MnCo₂Sn₃ (Cmmm) / hybrid DFT (HSE06) (remark: doubtful: it relaxed to a cell whose proportions differ from the given one's by over 8%) / bulk modulus K 74 GPa
WH (P6₃/mmc) / DFT (r2SCAN) / bulk modulus K 316 GPa
MgV₂F₁₂ (P31c) / r2SCAN+U+rVV10 / bulk modulus K 22 GPa
TlBa2ReO6 (C2/m) / DFT (r2SCAN) / bulk modulus K 77 GPa
Y5Cu4In (P4/mmm) / DFT (r2SCAN) / bulk modulus K 72 GPa
FePd₃O₆ (Cmmm) / r2SCAN+U / bulk modulus K 202 GPa
YIr (P6₃/mmc) / HSE03 (remark: doubtful: it relaxed to a cell whose proportions differ from the given one's by over 8%) / bulk modulus K 113 GPa
HgZnS₂ (P3m1) / DFT-LDA / bulk modulus K 73 GPa
Ba₃O₂ (I4₁md) / DFT (r2SCAN) / bulk modulus K 19 GPa
CoMn₂S₄ (Fd3̄m) / DFT (r2SCAN) / bulk modulus K 75 GPa
Ti₅Pt (C2/m), on the lattice of V5Pt / DFT (r2SCAN) / bulk modulus K 259 GPa
Ni₉Ir₂Zn (P3̄m1) / DFT (r2SCAN) / bulk modulus K 225 GPa
Fe₄IrAl₅ (Pmmm) / DFT (r2SCAN) / bulk modulus K 147 GPa
NaRuO3 (R-3) / DFT (r2SCAN) / bulk modulus K 89 GPa
Sc₅S₇ (C2/m) / DFT (r2SCAN) / bulk modulus K 90 GPa
C₉H₁₀AgNO₂ (P2₁) / r2SCAN+rVV10 / bulk modulus K 19 GPa